{"compound": "hexagonal NaCuTe", "space_group": "P63/mmc", "method": "r²SCAN", "net magnetic moment [μB per formula unit]": 0.00}
{"compound": "tetragonal Ga4GeSiTe2", "space_group": "P-42c", "method": "r²SCAN", "net magnetic moment [μB per formula unit]": 0.00}
{"compound": "rhombohedral NaSc3Se4", "space_group": "R-3m", "method": "r2SCAN+rVV10", "net magnetic moment [μB per formula unit]": 0.00}
{"compound": "Th2Co2Tl", "space_group": "Cmmm", "method": "r2SCAN+rVV10", "net magnetic moment [μB per formula unit]": 0.00}
{"compound": "CeIrGe", "space_group": "I41md", "method": "r²SCAN", "net magnetic moment [μB per formula unit]": 0.05}
{"compound": "MgNb2O6", "space_group": "I41/amd", "method": "HSE", "net magnetic moment [μB per formula unit]": 0.00}
{"compound": "hexagonal Fe2BC", "space_group": "P-6m2", "method": "r²SCAN", "remark": "another spin order may be lower", "net magnetic moment [μB per formula unit]": 1.29}
{"compound": "orthorhombic Sr3Ni6P2As4", "space_group": "Immm", "method": "GGA-PBE", "net magnetic moment [μB per formula unit]": 0.00}
{"compound": "orthorhombic Ta4ZnB4", "space_group": "Immm", "method": "GGA-PBE", "net magnetic moment [μB per formula unit]": 0.00}
{"compound": "AgFeSe2", "space_group": "Pmc21", "method": "r²SCAN", "net magnetic moment [μB per formula unit]": 0.00}
{"compound": "cubic PdFe3", "space_group": "Fm-3m", "method": "rVV10", "net magnetic moment [μB per formula unit]": 8.48}
{"compound": "monoclinic Cs3Er5P6S24", "space_group": "Cc", "method": "HSEsol", "remark": "4f moments left out", "net magnetic moment [μB per formula unit]": 0.00}
{"compound": "Ti2CuAl5", "space_group": "P4/mmm", "method": "GGA-PBEsol", "net magnetic moment [μB per formula unit]": 0.00}
{"compound": "Li4Mg2AlSi", "space_group": "R-3m", "method": "HSE", "net magnetic moment [μB per formula unit]": 0.00}
{"compound": "trigonal ScZrNbMoC4", "space_group": "P3m1", "method": "r²SCAN", "net magnetic moment [μB per formula unit]": 0.00}
{"compound": "NiMoO4", "space_group": "P2/c", "method": "r2SCAN+U+rVV10", "net magnetic moment [μB per formula unit]": 0.00}